DFT results

r2SCAN run on monoclinic LiCaAlN2 (P21/c) finished: net magnetic moment = 0.00 μB/formula unit
r2SCAN run on CuZr2O5 (I4/m) finished: net moment = 0.00 μB/formula unit
r2SCAN run on orthorhombic Ho5Tl3 (Pnma) (remark: 4f moments left out) finished: net magnetic moment = 0.00 μB/formula unit
r2SCAN run on Rb2ReI6 (Fm-3m) (remark: not the ground state) finished: total magnetic moment per formula unit = 3.00 μ_B
r2SCAN+rVV10 run on K2TlGdI6 (C2) (remark: the magnetic order is undecided) finished: net moment = 7.0 μB/formula unit
r2SCAN+rVV10 run on orthorhombic SnO (Cmce) finished: total spin moment = 0.00 μB/formula unit
PBE run on tetragonal LiCa2C3H (P4/mbm) finished: net moment per formula unit = 0.00 μB
r2SCAN run on orthorhombic BaLaTi2O5N (Pmc21) finished: net moment per formula unit = 0.00 μB
r2SCAN run on monoclinic Li6Ti2O7 (C2/c) finished: magnetic moment per formula unit = 0.00 μB
PBE run on orthorhombic GdCu3 (Cmcm) finished: magnetic moment = 0.00 μB/formula unit
HSE06 run on orthorhombic Cu3BS3 (C2221) finished: total spin moment = 0.00 μB/formula unit
r2SCAN run on rhombohedral LiLa2Mg16 (R3m) finished: total magnetic moment = 0.00 μB/formula unit
r2SCAN run on trigonal GeSi2O6 (P32) finished: magnetic moment per formula unit = 0.00 μB
r2SCAN run on AlB2-type TaB2 finished: magnetic moment = 0.00 μB per formula unit
PBE run on hexagonal Nb3Co3Ge2Si (P-62m) (remark: another spin order may be lower) finished: net moment per formula unit = 1.65 μB
r2SCAN run on orthorhombic Ta2O5 (Pmmn) finished: total spin moment per formula unit = 0.00 μB
r2SCAN run on monoclinic AgNiP2O7 (Cc) (remark: another spin order may be lower) finished: magnetic moment = 1.97 μB/formula unit
PBEsol run on trigonal NbBe2C2 (P-3m1) finished: magnetic moment per formula unit = 0.00 μB
HSE06 run on Gd2TeO6 (P212121) (remark: the magnetic order is undecided) finished: M_tot = 0.00 μB per formula unit
PBEsol run on CaCo2P2 (I4/mmm) finished: total magnetic moment per formula unit = 1.06 μ_B
r2SCAN+rVV10 run on Bi3AsSe3 (P21/m) finished: total magnetic moment per formula unit = 0.00 μB
r2SCAN+rVV10 run on monoclinic Bi6ThTcO8(NO3)8 (Cm) (remark: the magnetic order is undecided) finished: net moment per formula unit = 5.00 μB
r2SCAN+rVV10 run on tetragonal LaC2 finished: total spin moment per formula unit = 0.00 μB
PBEsol run on Sc4SbTe3 (Cmmm) finished: total magnetic moment = 0.00 μB per formula unit